Computed values

ZrNb<sub>2</sub>Si<sub>6</sub> in C222, No. 21
functional: WC
unit cell volume: 270.7 Å³
number of atoms in the cell: 18